Calculations on the Sc-Hf-Ir compound ScHfIr6 (space group P4/mmm) with DFT (r2SCAN) yield a density ρ of 18.82 g/cm^3, a signed distance to the hull of all other phases (positive above) of 8 meV per atom, a cohesive energy per atom of 7.39 eV atom⁻¹ and a total DOS at the Fermi energy of 1.04 per eV per atom. With DFT (r2SCAN), we obtain for strontium ruthenium hydride (Sr2RuH6) (space group Fm-3m) a density ρ of 4.29 g/cm^3, a signed distance to the hull of all other phases (positive above) of -260 meV per atom and a cohesive energy per atom of 3.36 eV atom⁻¹. Measurements on it find a density of 4.25 g/cm³ (fluorite-type metal lattice). With DFT-PBEsol, we obtain for the Mo-W compound MoW3 (space group Fm-3m) a density ρ of 17.21 g/cm^3, a mean NN distance of 2.727 Å, a lattice constant a of 6.299 Å, an average distance from Mo to its 8 nearest neighbors of 2.727 Å and an average distance from W to its 8 nearest neighbors of 2.727 Å. With r2SCAN+rVV10, we obtain for sodium magnesium tin telluride (Na2MgSnTe4) (space group I-4) a density ρ of 4.03 g/cm^3, a signed distance to the hull of all other phases (positive above) of 36 meV per atom and a cohesive energy per atom of 2.92 eV atom⁻¹. With r2SCAN+rVV10, we obtain for LuRbOF2 (space group P4/mmm) a density ρ of 6.33 g/cm^3, a signed distance to the hull of all other phases (positive above) of 134 meV per atom and a cohesive energy per atom of 5.54 eV atom⁻¹. With DFT-PBEsol, we obtain for the Sr-Y-Tl compound SrYTl2 (space group Fm-3m) a density ρ of 8.40 g/cm^3 and a total DOS at the Fermi energy of 0.67 per eV per atom. With DFT (r2SCAN), we obtain for barium iron nickel arsenide (Ba3Fe4Ni2As6) (space group C2/m) a density ρ of 6.39 g/cm^3, a signed distance to the hull of all other phases (positive above) of 4 meV per atom, a cohesive energy per atom of 4.12 eV atom⁻¹ and a total DOS at the Fermi energy of 0.37 per eV per atom. Calculations on strontium magnesium phosphide (SrMg4P) (space group Cmcm) with DFT (r2SCAN) yield a density ρ of 2.56 g/cm^3, a signed distance to the hull of all other phases (positive above) of 115 meV per atom, a cohesive energy per atom of 2.41 eV atom⁻¹ and a total DOS at the Fermi energy of 0.39 per eV per atom. Calculations on the Mg-Ir-Ag compound Mg2IrAg (space group Fm-3m) with DFT (r2SCAN) yield a density ρ of 9.04 g/cm^3, a cohesive energy per atom of 3.65 eV atom⁻¹ and a total DOS at the Fermi energy of 0.33 per eV per atom. With DFT-PBEsol, we obtain for the Sr-Ca-Ga compound SrCaGa8 (space group Cmmm) a density ρ of 5.668 g/cm^3, a mean NN distance of 2.685 Å, a lattice constant a of 6.150 Å, a cell length b of 10.60 Å, a cell length c of 6.163 Å and an average distance from Sr to its 16 nearest neighbors of 3.374 Å. With DFT-PBE, we obtain for the Mn-Co-Ga compound MnCo2Ga2 (space group P-3m1) a density ρ of 7.63 g/cm^3, a signed distance to the hull of all other phases (positive above) of 116 meV per atom, a cohesive energy per atom of 3.94 eV atom⁻¹ and a total DOS at the Fermi energy of 0.61 per eV per atom. Calculations on calcium indium sulfide (CaIn2S4) (space group P3m1) with DFT (r2SCAN) yield a density ρ of 3.73 g/cm^3, a signed distance to the hull of all other phases (positive above) of 34 meV per atom and a cohesive energy per atom of 3.89 eV atom⁻¹. In the lab, CaIn2S4 (spinel, Fd-3m) shows a density of 4.1 g/cm³. Calculations on alpha-AlF3 (space group R-3c) with r2SCAN+rVV10 yield a density ρ of 3.35 g/cm^3, a signed distance to the hull of all other phases (positive above) of -3839 meV per atom and a cohesive energy per atom of 5.51 eV atom⁻¹. When it is measured, the density is 3.1 g/cm³ (trigonal) and the cohesive energy is 2067.5 kJ/mol (298 K, enthalpy of atomisation at 298.15 K). Calculations on LaSbTe (space group P4/nmm) with DFT (r2SCAN) yield a density ρ of 6.80 g/cm^3, a signed distance to the hull of all other phases (positive above) of 8 meV per atom, a cohesive energy per atom of 4.39 eV atom⁻¹ and a total DOS at the Fermi energy of 0.22 per eV per atom. Calculations on the Lu-Ni-Bi compound LuNi2Bi (space group Fm-3m) with DFT (r2SCAN) yield a density ρ of 12.24 g/cm^3, a signed distance to the hull of all other phases (positive above) of 277 meV per atom, a cohesive energy per atom of 4.22 eV atom⁻¹ and a total DOS at the Fermi energy of 0.43 per eV per atom. Calculations on the Cs-Zn-Bi compound CsZnBi (space group P213) with DFT-PBE yield a density ρ of 5.66 g/cm^3, a signed distance to the hull of all other phases (positive above) of 35 meV per atom and a cohesive energy per atom of 1.68 eV atom⁻¹.